Simulation summary

According to r2SCAN+U, SnVO₅P (P-1) has a unit-cell volume of 202.7 Å³ and a number of atoms in the cell of 16.
At the DFT (r2SCAN) level, Al₂TeO₆ (P4₂/mnm) shows a volume of the unit cell of 173.2 Å³, a number of atoms in the cell of 18 and a volume per atom of 9.620 Å³.
At the DFT (r2SCAN) level, 6H-carborundum (P6₃mc) shows a unit cell volume (12 atoms) of 124.0 Å³.
At the r2SCAN+U level, AuPt₂FeO₆ (Cmmm) shows a unit-cell volume (20 atoms) of 233.4 Å³.